DFT results

Q: What does r2SCAN+rVV10 give for C<sub>20</sub>H<sub>20</sub>CuF<sub>6</sub>N<sub>4</sub>P [I-4, #82]?
A: The average atomic basin volume of nitrogen from Bader analysis is 13.8 Å³, the average atomic basin volume of hydrogen from Bader analysis is 6.2 Å³, the average atomic basin volume of copper from Bader analysis is 13.3 Å³, the average atomic basin volume of carbon from Bader analysis is 10.8 Å³, the average atomic basin volume of phosphorus from Bader analysis is 2.2 Å³ and the average atomic basin volume of fluorine from Bader analysis is 14.9 Å³.

Task: estimate the r2SCAN+rVV10 with HSE06 band edges result for Cmc21 Si2N2O(110) on 4H SiC(11-20).
Answer: VBO (Si<sub>2</sub>N<sub>2</sub>O − SiC) -1.95 eV and CBO (Si<sub>2</sub>N<sub>2</sub>O − SiC) 1.56 eV

Task: estimate the DFT-r2SCAN result for Ca<sub>3</sub>AgC [P-1, #2].
Answer: C11 40.6 GPa, C12 25.3 GPa, C13 16.6 GPa, C22 42.0 GPa, C23 14.6 GPa and C33 40.0 GPa

Q: What does r2SCAN+rVV10 give for Na2UI6 [R-3, No. 148]?
A: The distance to the convex hull is 0.0 meV/atom, the cohesive energy is 3.15 eV per atom, the density ρ is 4.87 g/cm3 and the formation enthalpy with spin-orbit coupling is -1.251 eV per atom.